Compound & Space group & Method & Result \\
\hline
cubic PtIn$_2$ & Fm$\bar{3}$m, #225 & WC & volume of the conventional unit cell 263.5 Å³; number of formula units Z 4 \\
PtCu & Pmmn & DFT-r2SCAN & conventional cell volume (4 atoms) 55.16 Å³ \\
monoclinic thallium hafnium chloride (Tl$_2$HfCl$_6$) & P2$_1$/c, #14 & r²SCAN+rVV10 & unit cell volume 487.1 Å³; number of atoms in the cell 18 \\
orthorhombic Sc$_4$AsP$_2$S & Cmmm, #65 & DFT-r2SCAN & volume of the conventional unit cell 302.9 Å³; number of formula units Z 2 \\